Simulation summary

| Formula | Space group | Case | Method | Remark | Result |
|---|---|---|---|---|---|
| Sn$_2$La$_4$O | I4/mmm | - | r2SCAN | - | R at λ = 450 nm 41 %; R at λ = 550 nm 42 %; R at λ = 633 nm 41 %; R at λ = 650 nm 42 % |
| C$_{10}$H$_{13}$O$_{11}$Pr | P$\bar{1}$ | - | r2SCAN+rVV10 | - | shear elastic modulus 12.0 GPa; modulus of elasticity 31.5 GPa; lateral contraction ratio ν 0.31; mass per unit volume 2.28 g cm⁻³; bulk modulus B 24.7 GPa; elastic anisotropy (universal index) 2.2 |
| CrInSr$_3$O$_6$ | R$\bar{3}$c | neutral vacancy on the O sublattice (V$_\text{O}$), O-rich chemical potentials | r2SCAN+U | - | change in total magnetic moment 0.0 μB |
| PbTlNa$_2$Cl$_6$ | R3 | - | r2SCAN+rVV10 | - | electron band mass 9.80 mₑ |
| Zn$_7$Pd$_2$Sc$_3$ | R$\bar{3}$m | - | r2SCAN | - | absorptive part of the interband relative permittivity at 3 eV 12; absorptive part of the interband relative permittivity at 5 eV 7.1 |
| V$_2$TiSi$_2$C$_5$ | P3m1 | keeping the TiNb$_2$Si$_2$C$_5$ lattice | HSE06 | - | mean density of states in a window of roughly ±0.2 eV centred on E$_F$ 0.302 states/eV per atom |
| HfSn3Se8 | P-1 | P substituting for Se (site 1 of 4), 1 in 16 | r2SCAN+D3(BJ) | doubtful: the moment doesn't fit the electron count, so bands are partly filled on this k-mesh | total spin moment m$_s$ of the cell 0.777 μB; largest local spin magnetic moment μ$_{spin}$ 0.214 μB |
| CoNbGe | Pnma | - | r2SCAN | - | highest spin moment in any atom-centred sphere 0.55 μB |
| PtSnO4 | Cmmm | - | r2SCAN | - | non-SOC r2SCAN band gap 0.16 eV |
| Cu$_3$Na$_3$As$_2$ | R$\bar{3}$m | - | r2SCAN | - | conduction-band density-of-states effective mass 0.29 mₑ; N$_C$ (300 K) 4e+18 per cm³; ΔE to next CB 1.10 eV; hole effective mass m$_p$* 0.66 mₑ; valence-band density-of-states effective mass 1.4 mₑ; N$_v$ at room temperature 4e+19 per cm³ |
| C$_{18}$H$_{16}$BrN | P$\bar{1}$ | - | r2SCAN+rVV10 | - | 45 component of the elastic stiffness tensor in Voigt notation 1.7 GPa; 46 component of the elastic stiffness tensor in Voigt notation -0.1 GPa; 56 component of the elastic stiffness tensor in Voigt notation -0.4 GPa |
| Hf$_3$Sc$_5$N$_8$ | R$\bar{3}$m | - | r2SCAN | - | density of states at the Fermi level with spin-orbit coupling 0.20 per eV per atom; cohesive energy E$_c$ including the spin-orbit interaction 6.93 eV atom⁻¹ |
| CdPtPd$_2$ | Cmmm | - | r2SCAN | - | computed bandgap 0.0 eV |
| CdGdCsTe$_3$ | Cmcm | - | r2SCAN+rVV10 | - | average self-force constant of Cs 24 N/m; average self-force constant of Gd 87 N/m; average self-force constant of Cd 81 N/m; average self-force constant of Te 80 N/m |
| CoSbS | Pbca | - | HSE06 | - | high-frequency dielectric constant 16.1; optical refractive index 4.01; refractive index anisotropy (Δn) 0.082; reflectance R (hν < E$_g$) 0.361; optical polarizability 10.0 Å³ per formula unit |
| CoMnZrSi$_2$ | I$\bar{4}$m2 | - | r2SCAN | - | bare conduction-electron plasma energy E$_p$ 3.63 eV; minimum Drude plasma frequency over polarization directions 3.50 eV; energy of the lowest plasmon mode 18.80 eV; solar-weighted absorptance of an optically thick sample 47 %; visible light transmission (VLT) through a 10 nm film 24 %; width of the energy range where the principal components of Re ε differ in sign 0.00 eV |
| bixbyite In$_2$O$_3$ | Ia$\bar{3}$ | In-site B (B$_\text{In}$), on the 24d position, fractional coordinates 0.28, 0, 0.25 | r2SCAN with HSE06 band edges | - | 0–0 transition energy for electron capture starting from charge state +1 1.51 eV; mean energy of the phonons coupled to electron capture by a center of charge +1 49 meV; classical ΔE$_b$ for nonradiative electron capture at charge +1 0.13 eV |
| Hf$_3$B$_4$ | Immm | - | Eliashberg theory (on r2SCAN's linear response, with PBEsol's spin-orbit correction) | - | electronic heat capacity coefficient calculated with r2SCAN, after any correction for spin-orbit interaction 4.77 mJ/(mol K²); T$_c$ (anisotropic Eliashberg, r2SCAN, any SOC correction included) 0.0 K; λ$_e$-ph 0.25; isotropic Eliashberg T$_c$ (r2SCAN, SOC-corrected where applicable) 0.0 K; λ × mean-squared phonon energy from r2SCAN (SOC correction included, if any) 508 meV²; logarithmic average phonon frequency ω$_{log}$ 30.5 meV |
| Ra2Pt3O8 | C2/m | - | r2SCAN | - | electron band mass 3.70 mₑ |
| In$_4$As$_3$P | Pmm2 | electron carriers | r2SCAN + spin-orbit coupling | The undoped crystal's own electrons and holes change the coefficient by 10 μV/K or more up to 10¹⁸ per cm³ at 900 K, and the second set's often at heavier doping and lower temperature too. Those values hang on the gap, and on giving electrons and holes the same relaxation time. r2SCAN usually makes a gap too narrow. HSE06 gives these bands a gap of 0.59 eV | Seebeck coefficient at 600 K and a carrier concentration of 1e+19 cm⁻³ -69 μV/K |
| AlGa$_3$AsSb$_3$ | Cm | - | r2SCAN+D3(BJ) | doubtful: it includes the strain energy of another functional's geometry | E$_f$ -0.3 eV atom⁻¹ |
| NiSi$_{0.5}$Ge$_{0.5}$(010)//Si$_{0.5}$Ge$_{0.5}$(001) interface, La on Ni site | - | 1.62×10¹⁴ cm⁻² | r2SCAN | another sort of site lies lower; a nearly equal site gives another shift; an idealized interface; this method failed its lab check | n-type Schottky barrier Φ$_{Bn}$ 0.55 eV; valence-band Schottky barrier 0.05 eV |
| SnS$_2$O$_8$ | P2$_1$/c | - | r2SCAN | - | 46 component of the elastic stiffness tensor in Voigt notation 5.2 GPa |
| marcasite-type FeP2 | Pnnm | P vacancy | r2SCAN with HSE06 band edges | - | (+3/+2) triple donor level above the valence band 0.30 eV; (+3/+2) triple donor level below the conduction band 1.27 eV; (+2/+1) double donor level above the valence band 0.65 eV; (+2/+1) double donor level below the conduction band 0.92 eV; (+1/0) donor level above the valence band 0.88 eV; (+1/0) donor level below the conduction band 0.69 eV |